WTa<sub>5</sub> (space group P4/mmm, no. 123) by r2SCAN => unscreened plasma energy of free electrons 7.32 eV, least unscreened plasma energy over polarisations 5.79 eV, lowest plasmon 22.71 eV, plasmonic quality −ε1/ε2 at 633 nm 0.06, sunlight absorbed by an opaque piece 34 %, daylight through a 10 nm film 33 %
Ca2PdAl (space group R3m) by r2SCAN+rVV10 => unscreened plasma energy of free electrons 4.82 eV, least unscreened plasma energy over polarisations 4.44 eV, lowest plasmon 8.76 eV, plasmonic quality −ε1/ε2 at 633 nm 2.0, sunlight absorbed by an opaque piece 27 %, daylight through a 10 nm film 61 %
Ga<sub>3</sub>NiSr (space group Cmcm, no. 63) by r2SCAN => unscreened plasma energy of free electrons 4.03 eV, least unscreened plasma energy over polarisations 3.74 eV, lowest plasmon 12.75 eV, plasmonic quality −ε1/ε2 at 633 nm 0.39, sunlight absorbed by an opaque piece 38 %, daylight through a 10 nm film 29 %
Pd<sub>3</sub>Ba<sub>4</sub>Ge (space group Pmm2, no. 25) by r2SCAN => unscreened plasma energy of free electrons 2.08 eV, least unscreened plasma energy over polarisations 1.14 eV, lowest plasmon 6.51 eV, sunlight absorbed by an opaque piece 55 %, daylight through a 10 nm film 34 %, width of hyperbolic range 0.00 eV
Al<sub>7</sub>Ag<sub>4</sub> (space group C2/m, no. 12) by r2SCAN => unscreened plasma energy of free electrons 6.70 eV, least unscreened plasma energy over polarisations 6.26 eV, lowest plasmon 13.88 eV, plasmonic quality −ε1/ε2 at 633 nm 1.0, sunlight absorbed by an opaque piece 20 %, daylight through a 10 nm film 12 %
SrAt<sub>3</sub> (space group P2<sub>1</sub>/m, no. 11) by r2SCAN+rVV10 => unscreened plasma energy of free electrons 3.76 eV, least unscreened plasma energy over polarisations 0.09 eV, lowest plasmon 3.03 eV, interband onset 4.39 eV, width of clear window above plasmon 1.36 eV, sunlight absorbed by an opaque piece 62 %
La2PtZn3Al4 (space group P-4m2) by r2SCAN => unscreened plasma energy of free electrons 4.47 eV, least unscreened plasma energy over polarisations 4.14 eV, lowest plasmon 13.21 eV, plasmonic quality −ε1/ε2 at 633 nm 0.09, sunlight absorbed by an opaque piece 40 %, daylight through a 10 nm film 22 %
La<sub>2</sub>Ge<sub>2</sub>Bi (space group P4/mbm, no. 127) by r2SCAN+rVV10 => unscreened plasma energy of free electrons 3.44 eV, least unscreened plasma energy over polarisations 2.94 eV, lowest plasmon 14.04 eV, sunlight absorbed by an opaque piece 44 %, daylight through a 10 nm film 22 %, width of hyperbolic range 0.00 eV
CsCl-type AuLu by r2SCAN => unscreened plasma energy of free electrons 6.23 eV, lowest plasmon 11.63 eV, plasmonic quality −ε1/ε2 at 633 nm 1.3, sunlight absorbed by an opaque piece 33 %, daylight through a 10 nm film 59 %, mean interband ε2 from 800 to 2500 nm 28
NiFe<sub>4</sub>Ta (space group F-43m, no. 216) by r2SCAN => unscreened plasma energy of free electrons 3.05 eV, lowest plasmon 16.72 eV, plasmonic quality −ε1/ε2 at 633 nm 0.05, sunlight absorbed by an opaque piece 38 %, daylight through a 10 nm film 18 %, mean interband ε2 from 800 to 2500 nm 60
Rh<sub>3</sub>Y (space group R-3m, no. 166) by r2SCAN => unscreened plasma energy of free electrons 3.91 eV, least unscreened plasma energy over polarisations 3.43 eV, lowest plasmon 9.96 eV, plasmonic quality −ε1/ε2 at 633 nm 0.45, sunlight absorbed by an opaque piece 32 %, daylight through a 10 nm film 18 %
InAgBa<sub>4</sub> (space group P4/mmm, no. 123) by r2SCAN => unscreened plasma energy of free electrons 2.39 eV, least unscreened plasma energy over polarisations 1.14 eV, lowest plasmon 7.93 eV, plasmonic quality −ε1/ε2 at 633 nm 0.44, sunlight absorbed by an opaque piece 47 %, daylight through a 10 nm film 49 %